Simulation summary

We ran r²SCAN on NiPt3Ga (Cmcm) and found that its mean net atomic charge of Ni from Bader analysis is 0.39 e, its mean net atomic charge of Pt from Bader analysis is -0.44 e and its mean net atomic charge of Ga from Bader analysis is 0.93 e.
When Ba<sub>4</sub>Pd (P2/m) is calculated with r2SCAN+rVV10, the formation energy is -0.27 eV/atom.
When Mg<sub>2</sub>(OH)<sub>3</sub>Cl (Pnma) is calculated with HSE, the computed bandgap energy is 6.84 eV.
When Mg3NbCo8 (P3m1) is calculated with r2SCAN+SOC, the m<sub>L</sub>(Nb) with spins along the c direction is -0.014 Bohr magnetons and the orbital moment μ<sub>L</sub> of Nb for spins parallel to the a axis is -0.009 Bohr magnetons.
We ran r²SCAN on BaIrAgGa<sub>2</sub> (P4/mmm) and found that its elastic constant C<sub>11</sub> is 241 GPa, its elastic constant C<sub>12</sub> is 11.3 GPa, its elastic constant C<sub>13</sub> is 12.2 GPa, its elastic constant C<sub>33</sub> is 171 GPa, its elastic constant C<sub>44</sub> is 6.8 GPa and its elastic constant C<sub>66</sub> is 10.2 GPa.
When HfTiMo<sub>2</sub>Si<sub>4</sub> (Pm) is calculated with r²SCAN, the ρ<sub>calc</sub> is 7.372 g/cm³, the mean NN distance is 2.536 Å, the a-axis length is 4.927 Å, the b-axis length is 4.013 Å, the c is 6.051 Å and the β (conventional cell) is 92.45 deg.
When CeRuH<sub>4</sub> (Cmcm) is calculated with r²SCAN, the atomic volume is 10.0 Å3/atom.
When Nb<sub>2</sub>FeGe<sub>2</sub> (C2/m) is calculated with r²SCAN, the worst-axis ρ<sub>0λ</sub> is 51.7 ×10⁻¹⁶ Ω m².
When Cu<sub>3</sub>Ag (Pmma) is calculated with r²SCAN, the average interband ε₂ between 800 and 2500 nm is 4.4.
We ran r2SCAN+rVV10 on tetragonal TaO<sub>2</sub>(100)/rhombohedral MgCN<sub>2</sub>(01-12), lattice match 2 (remark: this method failed a lab check: work of separation) and found that its ideal work of separation (W<sub>sep</sub>) is 0.788 J/m2.
We ran r2SCAN with HSE06 band edges on a H dopant on an O site (H<sub>O</sub>) in c-indium oxide (remark: further charges may be stable) and found that its (1+/0) charge transition level below the CBM is 0.03 eV.
We ran r2SCAN+rVV10 on C<sub>5</sub>H<sub>4</sub>N<sub>2</sub>O<sub>5</sub>Sr (P2<sub>1</sub>/c) and found that its mean net atomic charge of Sr from Bader analysis is 1.71 e, its mean net atomic charge of C from Bader analysis is 0.88 e, its mean net atomic charge of O from Bader analysis is -1.30 e, its mean net atomic charge of N from Bader analysis is -0.76 e and its mean net atomic charge of H from Bader analysis is 0.47 e.